Within DFT (r2SCAN), Y6IrCu2 [Immm] is found to have an unscreened free-electron (Drude) plasma energy of 1.94 eV, a minimum unscreened ħω_p over polarizations of 1.56 eV, a first (lowest) plasmon energy of 12.27 eV, a localised surface plasmon Q factor (−ε$_{1}$/ε$_{2}$) for 633 nm light of 0.07, an α$_{s}$ (opaque sample) of 44 % and a light transmittance τ$_{v}$ of a 10 nm layer of 24 %. Within DFT (r2SCAN), Sc6FeS2 [P-62m] is found to have an unscreened free-electron (Drude) plasma energy of 1.93 eV, a minimum unscreened ħω_p over polarizations of 1.34 eV, a first (lowest) plasmon energy of 3.57 eV, a transparency window width above the plasmon energy of 0.00 eV, an α$_{s}$ (opaque sample) of 48 % and a light transmittance τ$_{v}$ of a 10 nm layer of 31 %. Zn$_{2}$Ir$_{7}$La$_{3}$ [R$\bar{3}$m, No. 166] was studied in DFT (r2SCAN), where its unscreened free-electron (Drude) plasma energy equals 2.04 eV, its minimum unscreened ħω_p over polarizations equals 1.94 eV, its first (lowest) plasmon energy equals 12.93 eV, its localised surface plasmon Q factor (−ε$_{1}$/ε$_{2}$) for 633 nm light equals 0.34, its α$_{s}$ (opaque sample) equals 37 % and its light transmittance τ$_{v}$ of a 10 nm layer equals 18 %. Within DFT (r2SCAN), RuCoCaSi$_{2}$ [I$\bar{4}$m2, No. 119] is found to have an unscreened free-electron (Drude) plasma energy of 3.86 eV, a minimum unscreened ħω_p over polarizations of 3.59 eV, a first (lowest) plasmon energy of 17.71 eV, an α$_{s}$ (opaque sample) of 49 %, a light transmittance τ$_{v}$ of a 10 nm layer of 33 % and a width of the hyperbolic frequency range of 0.00 eV. Within DFT (r2SCAN), ZnIrTi$_{2}$ [P4/mmm, No. 123] is found to have an unscreened free-electron (Drude) plasma energy of 4.42 eV, a minimum unscreened ħω_p over polarizations of 3.81 eV, a first (lowest) plasmon energy of 14.83 eV, an α$_{s}$ (opaque sample) of 43 %, a light transmittance τ$_{v}$ of a 10 nm layer of 22 % and a width of the hyperbolic frequency range of 0.00 eV. Within DFT (r2SCAN), Ga$_{7}$AuLa$_{2}$ [P$\bar{4}$m2, No. 115] is found to have an unscreened free-electron (Drude) plasma energy of 2.98 eV, a minimum unscreened ħω_p over polarizations of 1.68 eV, a first (lowest) plasmon energy of 13.32 eV, a localised surface plasmon Q factor (−ε$_{1}$/ε$_{2}$) for 633 nm light of 0.13, an α$_{s}$ (opaque sample) of 35 % and a light transmittance τ$_{v}$ of a 10 nm layer of 16 %. ZnIrY$_{2}$C [P4/mmm, No. 123] was studied in DFT (r2SCAN), where its unscreened free-electron (Drude) plasma energy equals 4.13 eV, its minimum unscreened ħω_p over polarizations equals 3.89 eV, its first (lowest) plasmon energy equals 4.94 eV, its transparency window width above the plasmon energy equals 0.00 eV, its localised surface plasmon Q factor (−ε$_{1}$/ε$_{2}$) for 633 nm light equals 0.01 and its α$_{s}$ (opaque sample) equals 47 %. Within DFT (r2SCAN), Zr3Ru5Si2 [P4/mbm] is found to have an unscreened free-electron (Drude) plasma energy of 1.71 eV, a minimum unscreened ħω_p over polarizations of 1.39 eV, a first (lowest) plasmon energy of 20.61 eV, an α$_{s}$ (opaque sample) of 47 %, a light transmittance τ$_{v}$ of a 10 nm layer of 17 % and a width of the hyperbolic frequency range of 0.00 eV. Within r2SCAN+U, RuMnCaO$_{6}$ [P312, No. 149] is found to have an unscreened free-electron (Drude) plasma energy of 0.72 eV, a minimum unscreened ħω_p over polarizations of 0.59 eV, a first (lowest) plasmon energy of 0.52 eV, a transparency window width above the plasmon energy of 0.94 eV, an α$_{s}$ (opaque sample) of 74 % and a light transmittance τ$_{v}$ of a 10 nm layer of 51 %. Rh$_{3}$CeB$_{2}$ [P6/mmm, No. 191] was studied in DFT (r2SCAN), where its unscreened free-electron (Drude) plasma energy equals 4.32 eV, its minimum unscreened ħω_p over polarizations equals 2.70 eV, its first (lowest) plasmon energy equals 13.09 eV, its localised surface plasmon Q factor (−ε$_{1}$/ε$_{2}$) for 633 nm light equals 0.06, its α$_{s}$ (opaque sample) equals 43 % and its light transmittance τ$_{v}$ of a 10 nm layer equals 26 %. filled skutterudite Os$_{4}$BaSb$_{12}$ was studied in DFT (r2SCAN), where its unscreened free-electron (Drude) plasma energy equals 1.98 eV, its first (lowest) plasmon energy equals 15.17 eV, its α$_{s}$ (opaque sample) equals 57 %, its light transmittance τ$_{v}$ of a 10 nm layer equals 20 % and its absorptive part ε$_{2}$ of the interband dielectric function averaged from 800 to 2500 nm equals 7.6. AgPd$_{2}$Fe [P4/mmm, No. 123] was studied in DFT (r2SCAN), where its unscreened free-electron (Drude) plasma energy equals 6.01 eV, its minimum unscreened ħω_p over polarizations equals 5.75 eV, its localised surface plasmon Q factor (−ε$_{1}$/ε$_{2}$) for 633 nm light equals 0.00, its α$_{s}$ (opaque sample) equals 35 %, its light transmittance τ$_{v}$ of a 10 nm layer equals 20 % and its width of the hyperbolic frequency range equals 0.00 eV. Within DFT (r2SCAN), Au$_{6}$Pd [R$\bar{3}$m, No. 166] is found to have an unscreened free-electron (Drude) plasma energy of 7.54 eV, a minimum unscreened ħω_p over polarizations of 7.04 eV, a localised surface plasmon Q factor (−ε$_{1}$/ε$_{2}$) for 633 nm light of 0.99, an α$_{s}$ (opaque sample) of 25 %, a light transmittance τ$_{v}$ of a 10 nm layer of 37 % and a width of the hyperbolic frequency range of 0.00 eV. Within DFT (r2SCAN), Sc3HfIr4 [I4/mmm] is found to have an unscreened free-electron (Drude) plasma energy of 5.61 eV, a minimum unscreened ħω_p over polarizations of 2.94 eV, a first (lowest) plasmon energy of 13.02 eV, a localised surface plasmon Q factor (−ε$_{1}$/ε$_{2}$) for 633 nm light of 0.39, an α$_{s}$ (opaque sample) of 41 % and a light transmittance τ$_{v}$ of a 10 nm layer of 40 %. AuSc$_{4}$PSe$_{2}$ [P2/m, No. 10] was studied in DFT (r2SCAN), where its unscreened free-electron (Drude) plasma energy equals 2.82 eV, its minimum unscreened ħω_p over polarizations equals 2.65 eV, its first (lowest) plasmon energy equals 16.48 eV, its α$_{s}$ (opaque sample) equals 55 %, its light transmittance τ$_{v}$ of a 10 nm layer equals 47 % and its width of the hyperbolic frequency range equals 0.00 eV. MoNb$_{8}$Ti$_{2}$ [C2/m, No. 12] was studied in DFT (r2SCAN), where its unscreened free-electron (Drude) plasma energy equals 4.62 eV, its minimum unscreened ħω_p over polarizations equals 4.45 eV, its first (lowest) plasmon energy equals 10.55 eV, its localised surface plasmon Q factor (−ε$_{1}$/ε$_{2}$) for 633 nm light equals 0.22, its α$_{s}$ (opaque sample) equals 31 % and its light transmittance τ$_{v}$ of a 10 nm layer equals 22 %.